DFT results

Calculations on FeIr (space group Pm-3m, #221) with r²SCAN yield a largest atomic moment of 3.35 μB, a magnetisation of 0.00 T, a size of the spin polarisation at Fermi level of 0.0 % and a lead of parallel spins over the best other order of -138.2 meV per magnetic atom.

With GGA-PBE, we obtain for wurtzite boron monophosphide a mean electron effective mass of 0.35 m_e. In experiments on BP (zincblende, F-43m), the electron mass is 0.67 m_e (300 K).

With GGA-PBE, we obtain for Tl2SiS3 (space group P-1, #2) a density of 4.60 g/cm³, an energy above competing phases of -24 meV/atom and a cohesive energy of 3.56 eV/atom. Experiment gives Tl2SiS3 (triclinic, P-1) a density of 5.62 g/cm³ (experimental density).

With GGA-PBE, we obtain for Sr2CoSbO6 (space group P-1) a largest atomic moment of 2.67 μB, a magnetisation of 0.00 T and a lead of parallel spins over the best other order of -76 meV per magnetic atom.

With HSE06, we obtain for ordered ZrI0.5Br1.5 (space group Pm, #6) a calculated least direct gap of 1.09 eV.

Calculations on Na5LiBiAs (space group P4/nmm) with r²SCAN+rVV10 yield a density of 3.65 g/cm³ and a cohesive energy of 2.13 eV/atom.

With LDA, we obtain for an atomically thin sheet of Hg2GeO4 (space group Fddd, #70) (2-layer slab) a cleavage energy of 0.85 J/m2.

With r²SCAN, we obtain for Ca2ScIr2 (space group Immm, #71) a density of 7.63 g/cm³, a cohesive energy of 5.07 eV/atom and a states at Fermi level of 0.45 per eV per atom.

Calculations on lithium beryllium silicate (space group Pmn21, #31) with r²SCAN yield a density of 2.74 g/cm³, an energy above competing phases of 37 meV/atom and a cohesive energy of 5.67 eV/atom. Experimentally, Li2BeSiO4 (liberite, Pc) has a density of 2.688 g/cm³.

Calculations on fcc niobium dihydride with r²SCAN yield a bulk modulus of 187 GPa.

Calculations on Cd3PbO (space group Pm-3m, #221) with r²SCAN+rVV10 yield a calculated band gap of 0.00 eV.

Calculations on orthorhombic BiSbSe3 (space group Pnma, #62) with r²SCAN+D4 yield a volume of 28.3 Å³/atom.